Simulation summary

r2SCAN gives Pt6MoMg in #123 a convex hull distance ΔE_hull of 1 meV atom⁻¹, a cohesive energy (E_coh) of 5.66 eV/atom, a DOS at the Fermi level of 0.52 per eV per atom, a bare linear specific-heat coefficient γb of 9.92 mJ/(mol K²), a density of 17.62 g/cm3 and a spin-orbit-corrected formation energy per atom of -0.462 eV/atom. r2SCAN gives Zr6C4Sb in #63 a convex hull distance ΔE_hull of 10 meV atom⁻¹, a cohesive energy (E_coh) of 7.05 eV/atom, a DOS at the Fermi level of 0.19 per eV per atom, a bare linear specific-heat coefficient γb of 4.8 mJ/(mol K²), a density of 6.86 g/cm3 and a spin-orbit-corrected formation energy per atom of -0.947 eV/atom. r2SCAN predicts that ZrTaFe2 in P4/mmm has a convex hull distance ΔE_hull of 116 meV atom⁻¹, a cohesive energy (E_coh) of 5.78 eV/atom, a DOS at the Fermi level of 0.67 per eV per atom, a bare linear specific-heat coefficient γb of 6.36 mJ/(mol K²), a density of 10.48 g/cm3 and a spin-orbit-corrected formation energy per atom of -0.044 eV/atom. r2SCAN predicts that ScRuGa in P-62m has a convex hull distance ΔE_hull of 64 meV atom⁻¹, a cohesive energy (E_coh) of 4.99 eV/atom, a DOS at the Fermi level of 0.66 per eV per atom, a bare linear specific-heat coefficient γb of 4.68 mJ/(mol K²) and a density of 7.26 g/cm3. r2SCAN gives CuPd2MgH in #123 a convex hull distance ΔE_hull of 0.0 meV atom⁻¹, a cohesive energy (E_coh) of 3.61 eV/atom, a DOS at the Fermi level of 0.14 per eV per atom, a bare linear specific-heat coefficient γb of 1.65 mJ/(mol K²) and a density of 8.41 g/cm3. r2SCAN+rVV10 gives Y6BiSb2Se3 in C2/m a convex hull distance ΔE_hull of 13 meV atom⁻¹, a cohesive energy (E_coh) of 5.20 eV/atom, a DOS at the Fermi level of 0.39 per eV per atom, a bare linear specific-heat coefficient γb of 10.9 mJ/(mol K²), a density of 6.32 g/cm3 and a spin-orbit-corrected formation energy per atom of -1.670 eV/atom. r2SCAN+rVV10 gives TlCuPaTe4 in P21/m a convex hull distance ΔE_hull of 0.0 meV atom⁻¹, a cohesive energy (E_coh) of 3.95 eV/atom, a DOS at the Fermi level of 0.19 per eV per atom, a bare linear specific-heat coefficient γb of 3.08 mJ/(mol K²), a density of 8.05 g/cm3 and a spin-orbit-corrected formation energy per atom of -0.602 eV/atom. r2SCAN predicts that SnSrGe in #194 has a convex hull distance ΔE_hull of 49 meV atom⁻¹, a cohesive energy (E_coh) of 3.52 eV/atom, a DOS at the Fermi level of 0.13 per eV per atom, a bare linear specific-heat coefficient γb of 0.90 mJ/(mol K²), a density of 5.24 g/cm3 and a spin-orbit-corrected formation energy per atom of -0.539 eV/atom. r2SCAN predicts that AlZn3 in #47 has a convex hull distance ΔE_hull of 37 meV atom⁻¹, a cohesive energy (E_coh) of 1.96 eV/atom, a DOS at the Fermi level of 0.27 per eV per atom, a bare linear specific-heat coefficient γb of 2.60 mJ/(mol K²) and a density of 6.23 g/cm3. r2SCAN gives PdNi3ZrHf2As4 in #6 a convex hull distance ΔE_hull of 27 meV atom⁻¹, a cohesive energy (E_coh) of 5.18 eV/atom, a DOS at the Fermi level of 0.13 per eV per atom, a bare linear specific-heat coefficient γb of 3.4 mJ/(mol K²), a density of 9.48 g/cm3 and a spin-orbit-corrected formation energy per atom of -0.823 eV/atom. r2SCAN gives Ga2Ni3Ba in #191 a convex hull distance ΔE_hull of 72 meV atom⁻¹, a cohesive energy (E_coh) of 3.90 eV/atom, a DOS at the Fermi level of 0.34 per eV per atom, a bare linear specific-heat coefficient γb of 4.86 mJ/(mol K²) and a density of 7.58 g/cm3. r2SCAN gives ordered NiTe0.5S0.5 in #122 a convex hull distance ΔE_hull of 97 meV atom⁻¹, a cohesive energy (E_coh) of 3.89 eV/atom, a DOS at the Fermi level of 0.91 per eV per atom, a bare linear specific-heat coefficient γb of 4.30 mJ/(mol K²), a density of 6.39 g/cm3 and a spin-orbit-corrected formation energy per atom of -0.256 eV/atom. r2SCAN predicts that ordered Mg0.75Zn0.25Cu2 in #160 has a convex hull distance ΔE_hull of 25 meV atom⁻¹, a cohesive energy (E_coh) of 3.24 eV/atom, a DOS at the Fermi level of 0.38 per eV per atom, a bare linear specific-heat coefficient γb of 2.67 mJ/(mol K²) and a density of 6.53 g/cm3. r2SCAN predicts that Al2GeO in #122 has a convex hull distance ΔE_hull of 376 meV atom⁻¹, a cohesive energy (E_coh) of 4.48 eV/atom, a DOS at the Fermi level of 0.05 per eV per atom, a bare linear specific-heat coefficient γb of 0.52 mJ/(mol K²) and a density of 3.76 g/cm3. r2SCAN predicts that SnIn3Ca in #63 has a convex hull distance ΔE_hull of 52 meV atom⁻¹, a cohesive energy (E_coh) of 2.81 eV/atom, a DOS at the Fermi level of 0.36 per eV per atom, a bare linear specific-heat coefficient γb of 4.30 mJ/(mol K²), a density of 6.15 g/cm3 and a spin-orbit-corrected formation energy per atom of -0.306 eV/atom. r2SCAN predicts that Ga3InAg4Sr2 in #115 has a convex hull distance ΔE_hull of 45 meV atom⁻¹, a cohesive energy (E_coh) of 2.92 eV/atom, a DOS at the Fermi level of 0.44 per eV per atom, a bare linear specific-heat coefficient γb of 10.4 mJ/(mol K²) and a density of 6.82 g/cm3. r2SCAN+rVV10 gives CuY8Te4Se3 in #166 a convex hull distance ΔE_hull of 15 meV atom⁻¹, a cohesive energy (E_coh) of 5.17 eV/atom, a DOS at the Fermi level of 0.55 per eV per atom, a bare linear specific-heat coefficient γb of 20.6 mJ/(mol K²), a density of 5.98 g/cm3 and a spin-orbit-corrected formation energy per atom of -1.600 eV/atom. r2SCAN+U+rVV10 predicts that Ti2NaCs3Cl9 in #12 has a convex hull distance ΔE_hull of 19 meV atom⁻¹, a DOS at the Fermi level of 0.19 per eV per atom, a bare linear specific-heat coefficient γb of 6.6 mJ/(mol K²) and a density of 3.41 g/cm3. r2SCAN predicts that Ta3Mg5N8 in #166 has a convex hull distance ΔE_hull of 36 meV atom⁻¹, a cohesive energy (E_coh) of 5.72 eV/atom, a DOS at the Fermi level of 0.16 per eV per atom, a bare linear specific-heat coefficient γb of 5.9 mJ/(mol K²), a density of 7.78 g/cm3 and a spin-orbit-corrected formation energy per atom of -1.294 eV/atom. r2SCAN predicts that Y6AsP3Se2 in #12 has a convex hull distance ΔE_hull of 0.0 meV atom⁻¹, a cohesive energy (E_coh) of 5.56 eV/atom, a DOS at the Fermi level of 0.28 per eV per atom, a bare linear specific-heat coefficient γb of 7.8 mJ/(mol K²) and a density of 5.05 g/cm3. r2SCAN gives Pd4Cu7Ag in P-1 a convex hull distance ΔE_hull of 44 meV atom⁻¹, a cohesive energy (E_coh) of 3.94 eV/atom, a DOS at the Fermi level of 0.31 per eV per atom, a bare linear specific-heat coefficient γb of 8.8 mJ/(mol K²) and a density of 10.28 g/cm3. r2SCAN predicts that CrAcOSe2 in #12 has a convex hull distance ΔE_hull of 0.0 meV atom⁻¹, a cohesive energy (E_coh) of 5.13 eV/atom, a DOS at the Fermi level of 0.08 per eV per atom, a bare linear specific-heat coefficient γb of 0.95 mJ/(mol K²), a density of 7.41 g/cm3 and a spin-orbit-corrected formation energy per atom of -2.145 eV/atom. r2SCAN gives Co2N in Pbcn a convex hull distance ΔE_hull of 204 meV atom⁻¹, a cohesive energy (E_coh) of 4.55 eV/atom, a DOS at the Fermi level of 0.75 per eV per atom, a bare linear specific-heat coefficient γb of 5.31 mJ/(mol K²) and a density of 7.98 g/cm3. In experiments on Co2N (Pnnm), the density is 7.66 g/cm³ (X-ray density). r2SCAN predicts that Hf6CO in #12 has a convex hull distance ΔE_hull of 97 meV atom⁻¹, a cohesive energy (E_coh) of 7.02 eV/atom, a DOS at the Fermi level of 0.52 per eV per atom, a bare linear specific-heat coefficient γb of 9.76 mJ/(mol K²), a density of 12.91 g/cm3 and a spin-orbit-corrected formation energy per atom of -0.938 eV/atom.